CrMoAs4 in P-3m1, 2:2 superlattice by PBEsol → bulk modulus B_0 112 GPa
LiNbO3-type magnesium titanate in R3c by r2SCAN → calculated bandgap 3.8 eV [experiment: MgTiO3 (R-3): band gap 3.7 eV (298 K)]
CsCd4P3 in P4/mmm, at 300 K by r²SCAN+rVV10 → median mean free path of heat-carrying phonons 10 nm, median group velocity of heat-carrying phonons 1.5 km/s, median lifetime of heat-carrying phonons 8.3 ps
Ni5Ir in Cmmm by r2SCAN → DOS at E_F 1.14 per eV per atom
C8H11N5 in P-1 by r²SCAN+rVV10 → average Bader volume of C 10.4 Å^3, average Bader volume of H 5.5 Å^3, average Bader volume of N 14.0 Å^3
Li2SrPuCl8 in P2/m by r²SCAN+rVV10 → calculated direct band gap 1.25 eV
Cs8PI5 in I-4 by r²SCAN+rVV10 → E above hull 3 meV per atom, crystal binding energy relative to isolated atoms 2.60 eV/atom, D_calc 4.15 g/cm³, formation enthalpy with spin-orbit coupling -1.375 eV/atom
TiV3Co4Ge4 in Pm by MACE-MPA-0 (machine-learned potential) → G_Hill 63.39 GPa, Young's modulus (Voigt–Reuss–Hill average) 170.0 GPa, Poisson's ratio (Voigt–Reuss–Hill average) 0.341, longitudinal sound speed in the polycrystalline material 5.879 km/s, shear sound speed (polycrystalline) 2.888 km/s, elastic Debye temperature θ_D 408.2 K